First-principles data

r2SCAN+rVV10 gives PrAgSb2 (P4/nmm) (remark: metallic, and in good metals electrons carry most of the heat) a Wiedemann–Franz estimate of the electron thermal conductivity in r2SCAN at 300 K of 30 W/(m·K), a ratio of bulk to shear moduli (K/G) of 2.02, a longitudinal elastic wave velocity (vl) of 3.86 km/s, a speed of sound (transverse waves) of 2.11 km/s, a vm of 2.35 km/s, a Debye temperature of 237 K and a κL,min of 0.52 W/(m·K). r2SCAN predicts that MgPt6Al (P4/mmm) (remark: metallic, and in good metals electrons carry most of the heat) has an electronic thermal conductivity LσT at 300 K (Wiedemann–Franz) of 38 W/(m·K), a ratio of bulk to shear moduli (K/G) of 2.47, a longitudinal elastic wave velocity (vl) of 4.52 km/s, a speed of sound (transverse waves) of 2.32 km/s, a vm of 2.60 km/s, a Debye temperature of 314 K and a κL,min of 0.84 W/(m·K). r2SCAN gives Heusler Rh2MnSn (Fm-3m) (remark: metallic, and in good metals electrons carry most of the heat) an electronic thermal conductivity at 300 K from the Wiedemann–Franz law (PBEsol) of 52 W/(m·K), a ratio of bulk to shear moduli (K/G) of 2.70, a longitudinal elastic wave velocity (vl) of 5.21 km/s, a speed of sound (transverse waves) of 2.59 km/s, a vm of 2.91 km/s, a Debye temperature of 349 K and a κL,min of 0.94 W/(m·K). r2SCAN gives TiPtZn (Cmcm) (remark: metallic, and in good metals electrons carry most of the heat) an electronic thermal conductivity LσT at 300 K (Wiedemann–Franz) of 14 W/(m·K), a ratio of bulk to shear moduli (K/G) of 3.21, a longitudinal elastic wave velocity (vl) of 4.69 km/s, a speed of sound (transverse waves) of 2.20 km/s, a vm of 2.47 km/s, a Debye temperature of 296 K and a κL,min of 0.82 W/(m·K). r2SCAN predicts that BaMgAg2Au (Imm2) (remark: metallic, and in good metals electrons carry most of the heat) has an electronic thermal conductivity at 300 K from the Wiedemann–Franz law (PBEsol) of 40 W/(m·K), a ratio of bulk to shear moduli (K/G) of 3.47, a longitudinal elastic wave velocity (vl) of 3.03 km/s, a speed of sound (transverse waves) of 1.38 km/s, a vm of 1.56 km/s, a Debye temperature of 159 K and a κL,min of 0.38 W/(m·K). r2SCAN+rVV10 gives BaPdAs (P-6m2) (remark: metallic, and in good metals electrons carry most of the heat) a Wiedemann–Franz estimate of the electron thermal conductivity in r2SCAN at 300 K of 23 W/(m·K), a ratio of bulk to shear moduli (K/G) of 2.48, a longitudinal elastic wave velocity (vl) of 3.92 km/s, a speed of sound (transverse waves) of 2.01 km/s, a vm of 2.25 km/s, a Debye temperature of 227 K and a κL,min of 0.51 W/(m·K). r2SCAN predicts that Hf2CAs (P63/mmc) (remark: metallic, and in good metals electrons carry most of the heat) has an electronic thermal conductivity LσT at 300 K (Wiedemann–Franz) of 22 W/(m·K), a ratio of bulk to shear moduli (K/G) of 1.51, a longitudinal elastic wave velocity (vl) of 5.41 km/s, a speed of sound (transverse waves) of 3.21 km/s, a vm of 3.56 km/s, a Debye temperature of 422 K and a κL,min of 1.0 W/(m·K). r2SCAN gives TiTaSi (P-62m) (remark: metallic, and in good metals electrons carry most of the heat) an electronic thermal conductivity LσT at 300 K (Wiedemann–Franz) of 7.8 W/(m·K), a ratio of bulk to shear moduli (K/G) of 1.82, a longitudinal elastic wave velocity (vl) of 6.02 km/s, a speed of sound (transverse waves) of 3.39 km/s, a vm of 3.77 km/s, a Debye temperature of 448 K and a κL,min of 1.1 W/(m·K). r2SCAN predicts that FeAl3Si2 (Pbcn) (at 300 K) (remark: metallic, and in good metals electrons carry most of the heat; the lattice part leaves out scattering by electrons, so may be too high) has an electronic thermal conductivity LσT at 300 K (Wiedemann–Franz) of 9.9 W/(m·K), an a-axis phonon thermal conductivity κph of 6.1 W/(m·K), a lattice thermal conductivity κl in the b direction of 6.0 W/(m·K) and a c-axis phonon thermal conductivity kph of 5.8 W/(m·K). r2SCAN gives DyPt2Si (Pnma) (remark: metallic, and in good metals electrons carry most of the heat) an electronic thermal conductivity LσT at 300 K (Wiedemann–Franz) of 11 W/(m·K), a ratio of bulk to shear moduli (K/G) of 2.80, a longitudinal elastic wave velocity (vl) of 4.12 km/s, a speed of sound (transverse waves) of 2.03 km/s, a vm of 2.28 km/s, a Debye temperature of 262 K and a κL,min of 0.68 W/(m·K). r2SCAN gives TiTa2B6 (P6/mmm) (remark: metallic, and in good metals electrons carry most of the heat) an electronic thermal conductivity LσT at 300 K (Wiedemann–Franz) of 120 W/(m·K), a ratio of bulk to shear moduli (K/G) of 1.23, a longitudinal elastic wave velocity (vl) of 7.97 km/s, a speed of sound (transverse waves) of 4.97 km/s, a vm of 5.48 km/s, a Debye temperature of 787 K and a κL,min of 2.3 W/(m·K). r2SCAN predicts that HfZrMoZn (P4mm) (remark: metallic, and in good metals electrons carry most of the heat) has an electronic thermal conductivity LσT at 300 K (Wiedemann–Franz) of 24 W/(m·K), a ratio of bulk to shear moduli (K/G) of 3.07, a longitudinal elastic wave velocity (vl) of 4.33 km/s, a speed of sound (transverse waves) of 2.06 km/s, a vm of 2.32 km/s, a Debye temperature of 261 K and a κL,min of 0.67 W/(m·K). r2SCAN predicts that MnRh4In3 (P4/mmm) (remark: metallic, and in good metals electrons carry most of the heat) has an electronic thermal conductivity at 300 K from the Wiedemann–Franz law (PBEsol) of 110 W/(m·K), a ratio of bulk to shear moduli (K/G) of 2.18, a longitudinal elastic wave velocity (vl) of 5.13 km/s, a speed of sound (transverse waves) of 2.73 km/s, a vm of 3.05 km/s, a Debye temperature of 362 K and a κL,min of 0.93 W/(m·K). r2SCAN gives Er3Ni6Al2 (Im-3m) (remark: metallic, and in good metals electrons carry most of the heat) an electronic thermal conductivity LσT at 300 K (Wiedemann–Franz) of 13 W/(m·K), a ratio of bulk to shear moduli (K/G) of 1.89, a longitudinal elastic wave velocity (vl) of 4.70 km/s, a speed of sound (transverse waves) of 2.62 km/s, a vm of 2.92 km/s, a Debye temperature of 348 K and a κL,min of 0.89 W/(m·K). r2SCAN gives CrIr3 (Pm-3m) (for T = 300 K) (remark: metallic, and in good metals electrons carry most of the heat; the lattice part leaves out scattering by electrons, so may be too high) an electronic thermal conductivity at 300 K from the Wiedemann–Franz law (PBEsol) of 87 W/(m·K), a lattice thermal conductivity (kL) of 13 W/(m·K), a phonon thermal conductivity of the isotopically pure crystal of 13 W/(m·K), a phonon thermal conductivity for a grain size of 100 nm of 9.4 W/(m·K), a lattice thermal diffusivity αL of 4.6 mm²/s, an isochoric heat capacity Cv of 2.85 MJ/(m³ K) and a specific-heat-weighted anharmonic phonon linewidth in percent of frequency of 0.68. r2SCAN gives TiTaMo4 (Cmmm) (remark: metallic, and in good metals electrons carry most of the heat) an electronic thermal conductivity LσT at 300 K (Wiedemann–Franz) of 120 W/(m·K), a ratio of bulk to shear moduli (K/G) of 2.16, a longitudinal elastic wave velocity (vl) of 5.91 km/s, a speed of sound (transverse waves) of 3.16 km/s, a vm of 3.53 km/s, a Debye temperature of 417 K and a κL,min of 1.1 W/(m·K).